In2Ra3O5Cl2 (I4/mmm, no. 139) | r2SCAN meta-GGA | heat capacity Cv at 50 K 89 J/(mol K) | heat capacity Cv at 100 K 173 J/(mol K) | heat capacity Cv at 200 K 242 J/(mol K) | heat capacity Cv at 298 K 268 J/(mol K) | heat capacity Cv at 600 K 290 J/(mol K) | heat capacity Cv at 1000 K 296 J/(mol K)
β-TiLi2O3 | r2SCAN meta-GGA | heat capacity Cv at 50 K 7.2 J/(mol K) | heat capacity Cv at 100 K 32.4 J/(mol K) | heat capacity Cv at 200 K 83.4 J/(mol K) | heat capacity Cv at 298 K 111.0 J/(mol K) | heat capacity Cv at 600 K 138.0 J/(mol K) | heat capacity Cv at 1000 K 145.2 J/(mol K); vs measured: heat capacity = 109.9 J/(mol K) (298.15 K)
K3BAs2 (C2/c, no. 15) | r²SCAN+rVV10 | heat capacity Cv at 50 K 68.4 J/(mol K) | heat capacity Cv at 100 K 105.0 J/(mol K) | heat capacity Cv at 200 K 127.8 J/(mol K) | heat capacity Cv at 298 K 136.2 J/(mol K) | heat capacity Cv at 600 K 144.6 J/(mol K) | heat capacity Cv at 1000 K 147.6 J/(mol K)
Zn3TeSe2 (Cc, no. 9) | r²SCAN+rVV10 | heat capacity Cv at 50 K 53.4 J/(mol K) | heat capacity Cv at 100 K 102.6 J/(mol K) | heat capacity Cv at 200 K 134.4 J/(mol K) | heat capacity Cv at 298 K 142.8 J/(mol K) | heat capacity Cv at 600 K 147.6 J/(mol K) | heat capacity Cv at 1000 K 148.8 J/(mol K)
Cr3InMg2S8 (R-3m, no. 166) | r2SCAN meta-GGA | heat capacity Cv at 50 K 48 J/(mol K) | heat capacity Cv at 100 K 150 J/(mol K) | heat capacity Cv at 200 K 267 J/(mol K) | heat capacity Cv at 298 K 308 J/(mol K) | heat capacity Cv at 600 K 339 J/(mol K) | heat capacity Cv at 1000 K 346 J/(mol K)
Bi2SrBa2 (P-3m1, no. 164) | r²SCAN+rVV10 | heat capacity Cv at 50 K 87.0 J/(mol K) | heat capacity Cv at 100 K 113.0 J/(mol K) | heat capacity Cv at 200 K 121.5 J/(mol K) | heat capacity Cv at 298 K 123.5 J/(mol K) | heat capacity Cv at 600 K 124.5 J/(mol K) | heat capacity Cv at 1000 K 124.5 J/(mol K)
K4(CO3)2·3H2O (C2/c) | r²SCAN+rVV10 | heat capacity Cv at 50 K 84 J/(mol K) | heat capacity Cv at 100 K 181 J/(mol K) | heat capacity Cv at 200 K 258 J/(mol K) | heat capacity Cv at 298 K 307 J/(mol K) | heat capacity Cv at 600 K 395 J/(mol K) | heat capacity Cv at 1000 K 447 J/(mol K)
MnPt3O6 (Cmmm) | r²SCAN+U | heat capacity Cv at 50 K 28 J/(mol K) | heat capacity Cv at 100 K 74 J/(mol K) | heat capacity Cv at 200 K 141 J/(mol K) | heat capacity Cv at 298 K 183 J/(mol K) | heat capacity Cv at 600 K 228 J/(mol K) | heat capacity Cv at 1000 K 241 J/(mol K)
RhSb2 (P21/c, no. 14) | r2SCAN meta-GGA | heat capacity Cv at 50 K 22.2 J/(mol K) | heat capacity Cv at 100 K 50.1 J/(mol K) | heat capacity Cv at 200 K 66.9 J/(mol K) | heat capacity Cv at 298 K 71.1 J/(mol K) | heat capacity Cv at 600 K 73.8 J/(mol K) | heat capacity Cv at 1000 K 74.4 J/(mol K)
BaAgC2O6 (C2/c, no. 15) | r2SCAN meta-GGA | heat capacity Cv at 50 K 48 J/(mol K) | heat capacity Cv at 100 K 97 J/(mol K) | heat capacity Cv at 200 K 140 J/(mol K) | heat capacity Cv at 298 K 165 J/(mol K) | heat capacity Cv at 600 K 210 J/(mol K) | heat capacity Cv at 1000 K 232 J/(mol K)
CuAg2AsO4 (P1, no. 1) | r2SCAN meta-GGA | heat capacity Cv at 50 K 56.8 J/(mol K) | heat capacity Cv at 100 K 99.2 J/(mol K) | heat capacity Cv at 200 K 141.6 J/(mol K) | heat capacity Cv at 298 K 163.2 J/(mol K) | heat capacity Cv at 600 K 187.2 J/(mol K) | heat capacity Cv at 1000 K 194.4 J/(mol K)
La2NSeF (C2/m, no. 12) | r2SCAN meta-GGA | heat capacity Cv at 50 K 34.5 J/(mol K) | heat capacity Cv at 100 K 69.5 J/(mol K) | heat capacity Cv at 200 K 101.0 J/(mol K) | heat capacity Cv at 298 K 112.0 J/(mol K) | heat capacity Cv at 600 K 121.0 J/(mol K) | heat capacity Cv at 1000 K 123.5 J/(mol K)
Ni4MgO8 (R-3m, no. 166) | r²SCAN+U | heat capacity Cv at 50 K 14 J/(mol K) | heat capacity Cv at 100 K 55 J/(mol K) | heat capacity Cv at 200 K 155 J/(mol K) | heat capacity Cv at 298 K 221 J/(mol K) | heat capacity Cv at 600 K 292 J/(mol K) | heat capacity Cv at 1000 K 312 J/(mol K)
C3H3N3O2 (P21/c, no. 14) | r²SCAN+rVV10 | heat capacity Cv at 50 K 29 J/(mol K) | heat capacity Cv at 100 K 53 J/(mol K) | heat capacity Cv at 200 K 81 J/(mol K) | heat capacity Cv at 298 K 110 J/(mol K) | heat capacity Cv at 600 K 179 J/(mol K) | heat capacity Cv at 1000 K 223 J/(mol K)
Cs2Te (Pnma, no. 62) | r²SCAN+rVV10 | heat capacity Cv at 50 K 59.7 J/(mol K) | heat capacity Cv at 100 K 70.5 J/(mol K) | heat capacity Cv at 200 K 73.8 J/(mol K) | heat capacity Cv at 298 K 74.4 J/(mol K) | heat capacity Cv at 600 K 74.7 J/(mol K) | heat capacity Cv at 1000 K 74.7 J/(mol K)
ScInP2O8 (I-4m2, no. 119) | r2SCAN meta-GGA | heat capacity Cv at 50 K 19 J/(mol K) | heat capacity Cv at 100 K 72 J/(mol K) | heat capacity Cv at 200 K 150 J/(mol K) | heat capacity Cv at 298 K 196 J/(mol K) | heat capacity Cv at 600 K 259 J/(mol K) | heat capacity Cv at 1000 K 283 J/(mol K)
BeAg2GeS4 (I-4, no. 82) | r2SCAN meta-GGA | heat capacity Cv at 50 K 56.0 J/(mol K) | heat capacity Cv at 100 K 100.8 J/(mol K) | heat capacity Cv at 200 K 152.8 J/(mol K) | heat capacity Cv at 298 K 174.4 J/(mol K) | heat capacity Cv at 600 K 192.8 J/(mol K) | heat capacity Cv at 1000 K 196.8 J/(mol K)
marcasite FeS2 (Pnnm) | r2SCAN meta-GGA | heat capacity Cv at 50 K 2.7 J/(mol K) | heat capacity Cv at 100 K 18.6 J/(mol K) | heat capacity Cv at 200 K 48.3 J/(mol K) | heat capacity Cv at 298 K 60.9 J/(mol K) | heat capacity Cv at 600 K 71.1 J/(mol K) | heat capacity Cv at 1000 K 73.5 J/(mol K); vs measured: heat capacity = 62 J/(mol K) (marcasite)
Ge4TeSe3 (R3m, no. 160) | r²SCAN+rVV10 | heat capacity Cv at 50 K 92.0 J/(mol K) | heat capacity Cv at 100 K 156.0 J/(mol K) | heat capacity Cv at 200 K 187.2 J/(mol K) | heat capacity Cv at 298 K 193.6 J/(mol K) | heat capacity Cv at 600 K 198.4 J/(mol K) | heat capacity Cv at 1000 K 199.2 J/(mol K)
SnS (P-1, no. 2) | r²SCAN+rVV10 | heat capacity Cv at 50 K 20.0 J/(mol K) | heat capacity Cv at 100 K 34.6 J/(mol K) | heat capacity Cv at 200 K 44.8 J/(mol K) | heat capacity Cv at 298 K 47.4 J/(mol K) | heat capacity Cv at 600 K 49.2 J/(mol K) | heat capacity Cv at 1000 K 49.6 J/(mol K); vs measured: SnS (Pnma): heat capacity = 49.25 J/(mol K) (298 K)
beta-TeO3 | r2SCAN meta-GGA | heat capacity Cv at 50 K 5.6 J/(mol K) | heat capacity Cv at 100 K 23.2 J/(mol K) | heat capacity Cv at 200 K 53.6 J/(mol K) | heat capacity Cv at 298 K 70.8 J/(mol K) | heat capacity Cv at 600 K 90.4 J/(mol K) | heat capacity Cv at 1000 K 96.0 J/(mol K)
PtBiSbO6 (P-31c, no. 163) | r2SCAN meta-GGA | heat capacity Cv at 50 K 34.2 J/(mol K) | heat capacity Cv at 100 K 73.8 J/(mol K) | heat capacity Cv at 200 K 134.1 J/(mol K) | heat capacity Cv at 298 K 170.1 J/(mol K) | heat capacity Cv at 600 K 207.9 J/(mol K) | heat capacity Cv at 1000 K 217.8 J/(mol K)
YOF (Pbca, no. 61) | r2SCAN meta-GGA | heat capacity Cv at 50 K 7.5 J/(mol K) | heat capacity Cv at 100 K 26.1 J/(mol K) | heat capacity Cv at 200 K 51.0 J/(mol K) | heat capacity Cv at 298 K 61.8 J/(mol K) | heat capacity Cv at 600 K 71.1 J/(mol K) | heat capacity Cv at 1000 K 73.5 J/(mol K)
Sr3AlHO4 (I4/mcm) | r2SCAN meta-GGA | heat capacity Cv at 50 K 36.9 J/(mol K) | heat capacity Cv at 100 K 88.2 J/(mol K) | heat capacity Cv at 200 K 140.4 J/(mol K) | heat capacity Cv at 298 K 169.2 J/(mol K) | heat capacity Cv at 600 K 205.2 J/(mol K) | heat capacity Cv at 1000 K 216.9 J/(mol K)
CaMn(CO3)2 (R-3) | r²SCAN+U | heat capacity Cv at 50 K 27 J/(mol K) | heat capacity Cv at 100 K 77 J/(mol K) | heat capacity Cv at 200 K 129 J/(mol K) | heat capacity Cv at 298 K 158 J/(mol K) | heat capacity Cv at 600 K 207 J/(mol K) | heat capacity Cv at 1000 K 230 J/(mol K)
MoTeS (R3m) | r²SCAN+rVV10 | heat capacity Cv at 50 K 15.0 J/(mol K) | heat capacity Cv at 100 K 37.2 J/(mol K) | heat capacity Cv at 200 K 59.7 J/(mol K) | heat capacity Cv at 298 K 67.2 J/(mol K) | heat capacity Cv at 600 K 72.9 J/(mol K) | heat capacity Cv at 1000 K 74.1 J/(mol K)
Li3SbO4 (P2/c) | r2SCAN meta-GGA | heat capacity Cv at 50 K 11.2 J/(mol K) | heat capacity Cv at 100 K 45.6 J/(mol K) | heat capacity Cv at 200 K 112.8 J/(mol K) | heat capacity Cv at 298 K 148.8 J/(mol K) | heat capacity Cv at 600 K 184.0 J/(mol K) | heat capacity Cv at 1000 K 193.6 J/(mol K)
osbornite (TiN) | r2SCAN meta-GGA | heat capacity Cv at 50 K 1.8 J/(mol K) | heat capacity Cv at 100 K 11.0 J/(mol K) | heat capacity Cv at 200 K 27.4 J/(mol K) | heat capacity Cv at 298 K 36.6 J/(mol K) | heat capacity Cv at 600 K 45.8 J/(mol K) | heat capacity Cv at 1000 K 48.4 J/(mol K); vs measured: heat capacity = 36.2 J/(mol K)
SrFe3P4O14 (P21/c, no. 14) | r²SCAN+U | heat capacity Cv at 50 K 53 J/(mol K) | heat capacity Cv at 100 K 152 J/(mol K) | heat capacity Cv at 200 K 286 J/(mol K) | heat capacity Cv at 298 K 363 J/(mol K) | heat capacity Cv at 600 K 475 J/(mol K) | heat capacity Cv at 1000 K 519 J/(mol K)
α-Mg3Sb2 | r²SCAN+rVV10 | heat capacity Cv at 50 K 43.5 J/(mol K) | heat capacity Cv at 100 K 83.0 J/(mol K) | heat capacity Cv at 200 K 110.5 J/(mol K) | heat capacity Cv at 298 K 118.0 J/(mol K) | heat capacity Cv at 600 K 123.0 J/(mol K) | heat capacity Cv at 1000 K 124.0 J/(mol K); vs measured: heat capacity = 124.6 J/(mol K) (298 K)
NiMg2O3 (C2/m, no. 12) | r²SCAN+U | heat capacity Cv at 50 K 4.8 J/(mol K) | heat capacity Cv at 100 K 30.0 J/(mol K) | heat capacity Cv at 200 K 85.2 J/(mol K) | heat capacity Cv at 298 K 113.4 J/(mol K) | heat capacity Cv at 600 K 139.2 J/(mol K) | heat capacity Cv at 1000 K 145.8 J/(mol K)
Cr3Ca3N5 (P-1, no. 2) | r2SCAN meta-GGA | heat capacity Cv at 50 K 30 J/(mol K) | heat capacity Cv at 100 K 91 J/(mol K) | heat capacity Cv at 200 K 177 J/(mol K) | heat capacity Cv at 298 K 219 J/(mol K) | heat capacity Cv at 600 K 257 J/(mol K) | heat capacity Cv at 1000 K 268 J/(mol K)